DFT results

According to PBE+D3(BJ), GaAl2N3 in P-3m1 has a unit-cell volume of 123.4 Å³ and a number of atoms in the cell of 12.
According to DFT-PBEsol, Ge2Bi2Se5 in Cm has a unit-cell volume (18 atoms) of 477.4 Å³.
According to DFT-r2SCAN, La2CrReO8 in P-1 has a unit-cell volume of 154.0 Å³ and a number of formula units Z of 1.
According to SevenNet-0+D3(BJ) (machine-learned potential), C10H2F2O2S2 in C2/c has a unit-cell volume of 1853 Å³ and a number of atoms in the cell of 144.
At the DFT-PBEsol level, Sr3ZnS4 in P4/mmm shows a unit-cell volume of 195.6 Å³ and a number of atoms in the cell of 8.
According to DFT-r2SCAN, IrPt4Al5 in P4/mmm has a unit-cell volume (10 atoms) of 142.2 Å³.
At the SevenNet-0 (machine-learned potential) level, SrPd2AsP in Fmm2 shows a unit-cell volume of 389.0 Å³ and a number of formula units Z of 4.
According to HSE12s, Hf6Ga2C in P4/mmm has a unit-cell volume (9 atoms) of 169.9 Å³ and a volume per atom of 18.87 Å³.